{"formula": "Na₃TbHg₂Pb₂", "sg": "Fmmm", "xc": "r2SCAN", "conventional cell volume (Z = 4) [Å³]": 828.5}
{"formula": "Ti₄Cu₃Au", "sg": "P4mm", "xc": "r2SCAN", "conventional cell volume (Z = 1) [Å³]": 118.7}
{"formula": "α-sodium aluminum hydride", "xc": "PBE", "conventional cell volume [Å³]": 279.4, "number of atoms in the cell": 24}
{"formula": "In₄GaAsSb₄", "sg": "R3m", "xc": "PBEsol", "conventional cell volume (hexagonal axes) [Å³]": 963.3, "number of atoms in the cell": 30}
{"formula": "HfMo₃N₄", "sg": "P-3m1", "xc": "r2SCAN", "conventional cell volume (8 atoms) [Å³]": 83.40, "volume per atom [Å³]": 10.42}
{"formula": "Ni2In-type Cu₂In", "xc": "PBE", "conventional cell volume (6 atoms) [Å³]": 93.24}
{"formula": "Li₂Sn", "sg": "P6₃/mmc", "xc": "PET-OMAD-S (machine-learned potential)", "conventional cell volume (Z = 2) [Å³]": 110.0}
{"formula": "fergusonite lanthanum niobate", "xc": "r2SCAN+rVV10", "conventional cell volume [Å³]": 330.5, "number of formula units Z": 4, "volume per atom [Å³]": 13.77}
{"formula": "EuCo4Ni6Si2", "sg": "P4/nmm", "xc": "PBE+U", "conventional cell volume (26 atoms) [Å³]": 318.5}
{"formula": "ZrTa₅B₆C₄", "sg": "R-3m", "xc": "r2SCAN", "conventional cell volume (hexagonal axes, Z = 3) [Å³]": 465.1}
{"formula": "In2GaAl2As5", "sg": "I-4m2", "xc": "r2SCAN", "conventional cell volume (20 atoms) [Å³]": 499.3, "volume per atom [Å³]": 24.96}
{"formula": "Sr4IrAu", "sg": "P4/mmm", "xc": "r2SCAN", "conventional cell volume [Å³]": 203.1, "number of formula units Z": 1}
{"formula": "Li3MnRhO5", "sg": "C2/m", "xc": "r2SCAN", "conventional cell volume (40 atoms) [Å³]": 348.4}
{"formula": "Mn₃Ni₅", "sg": "P4/mmm", "xc": "r2SCAN", "conventional cell volume [Å³]": 91.92, "number of formula units Z": 1}
{"formula": "Ba₃Ti₂Os₂O₁₂", "sg": "Pn-3m", "xc": "r2SCAN", "conventional cell volume [Å³]": 495.1, "number of atoms in the cell": 38, "volume per atom [Å³]": 13.03}
{"formula": "Sc₂MgGa", "sg": "P4/mmm", "xc": "r2SCAN", "conventional cell volume [Å³]": 82.72, "number of atoms in the cell": 4}